First-principles data

Task: estimate the r2SCAN+rVV10 result for Sn2Se3 (P-3m1).
Answer: density of states at the Fermi level with spin-orbit coupling 0.32 per eV per atom

Task: estimate the r2SCAN result for Pd5Bi2 (No. 12).
Answer: density of states at the Fermi level with spin-orbit coupling 0.42 per eV per atom

Q: What does r2SCAN give for Li6Ir2Ga (R-3m)?
A: The density of states at the Fermi level with spin-orbit coupling is 0.34 per eV per atom.

Task: estimate the r2SCAN result for NiRh6Ir (No. 12).
Answer: density of states at the Fermi level with spin-orbit coupling 1.17 per eV per atom and cohesive energy including spin-orbit coupling 5.31 eV per atom

Q: What does r2SCAN+rVV10 give for AgIBr5 (No. 2)?
A: The density of states at the Fermi level with spin-orbit coupling is 0.16 per eV per atom.

Task: estimate the r2SCAN result for Cr2Rh9Ir (P4/mmm).
Answer: density of states at the Fermi level with spin-orbit coupling 0.94 per eV per atom and cohesive energy including spin-orbit coupling 5.16 eV per atom

Task: estimate the r2SCAN result for LiBiInO4 (No. 74).
Answer: density of states at the Fermi level with spin-orbit coupling 0.27 per eV per atom

Q: What does r2SCAN+rVV10 give for AuGaTe2 (Pna21)?
A: The density of states at the Fermi level with spin-orbit coupling is 0.002 per eV per atom.

Q: What does r2SCAN give for Y4Sn2Sb (No. 122)?
A: The density of states at the Fermi level with spin-orbit coupling is 0.62 per eV per atom.

Task: estimate the r2SCAN result for Bi2CuF11 (No. 2).
Answer: density of states at the Fermi level with spin-orbit coupling 0.14 per eV per atom

Q: What does r2SCAN give for CuMn3Sn2S8 (R3m)?
A: The density of states at the Fermi level with spin-orbit coupling is 0.34 per eV per atom.

Task: estimate the r2SCAN result for Y3Mg3PtCuZn (No. 174).
Answer: density of states at the Fermi level with spin-orbit coupling 0.76 per eV per atom and cohesive energy including spin-orbit coupling 3.62 eV per atom

Task: estimate the r2SCAN+rVV10 result for Au2Bi3 (No. 194).
Answer: density of states at the Fermi level with spin-orbit coupling 0.39 per eV per atom

Task: estimate the r2SCAN result for Ba6Pt2AgAu (No. 146).
Answer: density of states at the Fermi level with spin-orbit coupling 0.45 per eV per atom

Q: What does r2SCAN give for LiSrMgSn2 (No. 119)?
A: The density of states at the Fermi level with spin-orbit coupling is 0.24 per eV per atom.

Task: estimate the r2SCAN+U result for CuPt3O6 (Cmmm).
Answer: density of states at the Fermi level with spin-orbit coupling 0.17 per eV per atom